Calculated properties

crystal & symmetry & case & method & remark & result \\
\hline
monoclinic MnNa2S6Sn2 & No. 12 & - & DFT-r2SCAN & - & Weiss temperature θ_W -22 K \\
hexagonal B6Hf2Mo & No. 191 & - & DFT-r2SCAN & - & imaginary dielectric function ε_2 (interband only) at 3 eV 13; imaginary dielectric function ε_2 (interband only) at 5 eV 12 \\
tetragonal BaGaSr & No. 107 & - & r2SCAN+rVV10 & metallic, and in good metals electrons carry most of the heat & B/G 1.54; longitudinal acoustic velocity 2.89 km/s; S-wave velocity V_S 1.71 km/s; average sound velocity 1.89 km/s; characteristic Debye temperature Θ 165 K; minimal lattice thermal conductivity (k_min) 0.30 W m-1 K-1 \\
tetragonal CoPd5 & No. 123 & double counting: fixed, bands: pbesol, kelvin: 600 & PBEsol+DMFT at 600 K with a fixed double counting, paramagnetic & - & energy gap from paramagnetic DMFT 0.0 eV; maximum persistent local magnetic moment along one axis in the paramagnetic state (DMFT) 1.89 μB; largest instantaneous local magnetic moment along one axis from DMFT 2.05 μB \\
orthorhombic KNpS3Zn & No. 63 & - & r2SCAN+rVV10 & - & a-axis hole effective mass 0.33 m0; hole mass along the b-axis 22 m0; c-axis hole effective mass 40 m0 \\
triclinic Bi2CuF12 & No. 2 & - & r2SCAN+U+rVV10 & - & volume per atom 13.3 Å³/atom \\
monoclinic Pt5Yb & No. 8 & -1% biaxial strain parallel to (001) & DFT-r2SCAN & - & density of states within about 0.2 eV of the Fermi energy 0.768 states/eV per atom \\
tetragonal ordered CuIn0.5Al0.5Se2 & No. 121 & - & DFT-r2SCAN & - & hydrostatic pressure coefficient of the energy gap 54.0 meV/GPa; computed volumetric deformation potential of the energy gap -3.62 eV; computed volume deformation potential of the minimum direct band gap -3.62 eV; bulk modulus (K) 67.0 GPa \\